Crystal	Space group	Theory	Result
Sn₆Pb₄Cd₂Te₁₀SeS	P1	GGA-PBEsol	unit cell volume 720.5 Å³; number of formula units Z 1; volume per atom 30.02 Å³
SnRu₂MnSc₂	P3̄m1	HSE06	unit cell volume 101.2 Å³; number of atoms in the cell 6
Mg₂Y₂S₅	Cmcm	r²SCAN+rVV10	unit cell volume (Z = 4) 748.8 Å³; volume per atom 20.80 Å³
AgAuK₂Te₂	C2/m	PET-OMat-S (machine-learned potential)	conventional cell volume 476.6 Å³; number of atoms in the cell 12